Calculated properties

Compound  Space group  Functional  Result
ZrFeP  Pnma, No. 62  DFT-r2SCAN  states at the Fermi level per eV per atom of its element (Zr 4d) 0.45; states at the Fermi level per eV per atom of its element (Fe 3d) 0.62; states at the Fermi level per eV per atom of its element (P 3p) 0.076
Sr3Pd4Al2  C2/m, No. 12  DFT-r2SCAN  states at the Fermi level per eV per atom of its element (Sr 4d) 0.40; states at the Fermi level per eV per atom of its element (Pd 4d) 0.16; states at the Fermi level per eV per atom of its element (Al 3p) 0.65
Fe6GaAl5  Cmmm, No. 65  DFT-r2SCAN  states at the Fermi level per eV per atom of its element (Fe 3d) 0.32; states at the Fermi level per eV per atom of its element (Ga 4s) 0.006; states at the Fermi level per eV per atom of its element (Ga 4p) 0.089; states at the Fermi level per eV per atom of its element (Al 3p) 0.073
La2Co3NiSi4  P-4m2, No. 115  DFT-r2SCAN  states at the Fermi level per eV per atom of its element (La 5d) 0.66; states at the Fermi level per eV per atom of its element (La 4f) 0.072; states at the Fermi level per eV per atom of its element (Co 3d) 0.68; states at the Fermi level per eV per atom of its element (Ni 3d) 0.52; states at the Fermi level per eV per atom of its element (Si 3p) 0.29
TiPdBi  I4/mmm, No. 139  DFT-r2SCAN  states at the Fermi level per eV per atom of its element (Ti 3d) 0.92; states at the Fermi level per eV per atom of its element (Pd 4d) 0.29; states at the Fermi level per eV per atom of its element (Bi 6s) 0.031; states at the Fermi level per eV per atom of its element (Bi 6p) 0.44
La2PtZn3Al4  P-4m2, No. 115  DFT-r2SCAN  states at the Fermi level per eV per atom of its element (La 5d) 0.79; states at the Fermi level per eV per atom of its element (La 4f) 0.077; states at the Fermi level per eV per atom of its element (Pt 5d) 0.29; states at the Fermi level per eV per atom of its element (Zn 3d) 0.014; states at the Fermi level per eV per atom of its element (Al 3p) 0.33
ScPd2Cd  Fm-3m, No. 225  DFT-r2SCAN  states at the Fermi level per eV per atom of its element (Sc 3d) 0.82; states at the Fermi level per eV per atom of its element (Pd 4d) 0.19; states at the Fermi level per eV per atom of its element (Cd 4d) 0.009
Sc2ZnAl  Fm-3m  DFT-r2SCAN  states at the Fermi level per eV per atom of its element (Sc 3d) 0.99; states at the Fermi level per eV per atom of its element (Zn 3d) 0.017; states at the Fermi level per eV per atom of its element (Al 3p) 0.080
Ba2Pt6BAs  R-3m, No. 166  DFT-r2SCAN  states at the Fermi level per eV per atom of its element (Ba 5d) 0.27; states at the Fermi level per eV per atom of its element (Pt 5d) 0.43; states at the Fermi level per eV per atom of its element (B 2p) 0.26; states at the Fermi level per eV per atom of its element (As 4s) 0.016; states at the Fermi level per eV per atom of its element (As 4p) 0.28
ScZrSnC  P-3m1, No. 164  DFT-r2SCAN  states at the Fermi level per eV per atom of its element (Sc 3d) 0.96; states at the Fermi level per eV per atom of its element (Zr 4d) 0.55; states at the Fermi level per eV per atom of its element (Sn 5s) 0.026; states at the Fermi level per eV per atom of its element (Sn 5p) 0.27; states at the Fermi level per eV per atom of its element (C 2p) 0.043
Ba3Pd2Ag4  C2/m  DFT-r2SCAN  states at the Fermi level per eV per atom of its element (Ba 5d) 0.45; states at the Fermi level per eV per atom of its element (Pd 4d) 0.14; states at the Fermi level per eV per atom of its element (Ag 4d) 0.031
MgAuIn2  Cmcm, No. 63  DFT-r2SCAN  states at the Fermi level per eV per atom of its element (Au 5d) 0.064; states at the Fermi level per eV per atom of its element (In 5s) 0.068; states at the Fermi level per eV per atom of its element (In 5p) 0.36
Ta3O8  Pmma, No. 51  DFT-r2SCAN  states at the Fermi level per eV per atom of its element (Ta 5d) 0.005; states at the Fermi level per eV per atom of its element (O 2p) 0.32
La2Pd2Au  Cmmm, No. 65  DFT-r2SCAN  states at the Fermi level per eV per atom of its element (La 5d) 0.93; states at the Fermi level per eV per atom of its element (La 4f) 0.10; states at the Fermi level per eV per atom of its element (Pd 4d) 0.15; states at the Fermi level per eV per atom of its element (Au 5d) 0.083
SrY3Pt8  P3m1, No. 156  DFT-r2SCAN  states at the Fermi level per eV per atom of its element (Sr 4d) 0.34; states at the Fermi level per eV per atom of its element (Y 4d) 0.57; states at the Fermi level per eV per atom of its element (Pt 5d) 0.38
TmPt2Si2  I4/mmm, No. 139  DFT-r2SCAN  states at the Fermi level per eV per atom of its element (Tm 5d) 0.62; states at the Fermi level per eV per atom of its element (Pt 5d) 0.50; states at the Fermi level per eV per atom of its element (Si 3p) 0.34